r2SCAN gives LaLu(BO3)2 [P-1] a unit-cell volume of 238.6 Å³, a number of formula units Z of 2 and a volume per atom of 11.93 Å³.

HSEsol gives Ag2PdBr6 [I4/m, tetragonal] a unit cell volume of 481.1 Å³ and a number of atoms in the cell of 18.

mBEEF predicts that RuRh [P4/mmm, tetragonal] has a unit cell volume (Z = 1) of 26.71 Å³ and a volume per atom of 13.35 Å³.

PET-OMAD-S (machine-learned potential) predicts that InAl3N4 [P3m1, trigonal] has a volume of the conventional unit cell (8 atoms) of 93.28 Å³.

r²SCAN+rVV10 predicts that BaAuAs [P6_3/mmc, hexagonal] has a volume of the conventional unit cell of 162.2 Å³, a number of atoms in the cell of 6 and a volume per atom of 27.03 Å³.

r2SCAN predicts that Ba5Al5Pb [P-6m2, hexagonal] has a volume of the unit cell of 360.6 Å³ and a number of formula units Z of 1.

r2SCAN gives Ti2GaO [R3m, rhombohedral] a cell volume (hexagonal axes, Z = 3) of 152.7 Å³ and a volume per atom of 12.72 Å³.

PET-MAD-S 1.6 (machine-learned potential) gives ScTi2Sb [Cmcm] a cell volume (16 atoms) of 325.8 Å³ and a volume per atom of 20.36 Å³.

r²SCAN+U predicts that MnNbF6 [P-1, triclinic] has a conventional cell volume of 118.6 Å³, a number of atoms in the cell of 8 and a volume per atom of 14.83 Å³.

r2SCAN gives Ac3AlO6 [P2_1/c, monoclinic] a unit-cell volume (20 atoms) of 305.6 Å³.

HSE06 predicts that Hf2ZrGeO8 [I-4, tetragonal] has a unit-cell volume of 259.8 Å³, a number of atoms in the cell of 24 and a volume per atom of 10.82 Å³.

PET-OMAD-S (machine-learned potential) predicts that Ga2AlAsSe3 [Cm, monoclinic] has a unit cell volume (14 atoms) of 336.9 Å³ and a volume per atom of 24.06 Å³.

r2SCAN gives kyanite (Al2SiO5) [P-1, triclinic] a volume of the conventional unit cell of 293.2 Å³ and a number of formula units Z of 4.

PBE predicts that PtSn4 [Ccce, orthorhombic] has a unit cell volume (Z = 4) of 507.6 Å³.

r2SCAN predicts that LuRu3B2 [P6/mmm, hexagonal] has a cell volume (Z = 1) of 77.22 Å³.

r2SCAN gives Au4Cu3In [Fmmm, orthorhombic] a volume of the conventional unit cell of 504.5 Å³, a number of formula units Z of 4 and a volume per atom of 15.77 Å³.